crystal & space group & method & result \\
\hline
Sr3ZnFe2O6 & P4/mmm & GGA-PBE & unit cell volume 166.9 Å³; number of formula units Z 1 \\
La4PdPtN4 & Cmmm & r²SCAN & unit cell volume 357.0 Å³; number of atoms in the cell 20 \\
AgZn & R-3m & MACE-MPA-0 (machine-learned potential) & unit cell volume (hexagonal axes, 6 atoms) 98.58 Å³ \\
LiNiBO3 & C2/c & r2SCAN+U & unit cell volume 446.9 Å³; number of atoms in the cell 48 \\
GdB6 & Pm-3m & HSE & unit cell volume 68.60 Å³; number of atoms in the cell 7; volume per atom 9.800 Å³ \\
Pt5Rh3 & I4/mmm & r²SCAN & unit cell volume 235.1 Å³; number of atoms in the cell 16 \\
ordered Mg0.5Cd0.25Zn0.25Te & P3m1 & BLYP+D3(BJ) & unit cell volume 257.4 Å³; number of atoms in the cell 8 \\
HgCd4O5 & R-3m & r²SCAN & unit cell volume (hexagonal axes) 426.0 Å³; number of formula units Z 3 \\